Computed values

Calculations on Mn2SeSO8 in Amm2, No. 38 with PBE yield a cell volume V of 316.1 Å³ and a number of atoms in the cell of 24.